First-principles data

We ran r2SCAN+rVV10 on InNbO4 in P2/c and found that its cell volume V (12 atoms) is 143.9 Å³.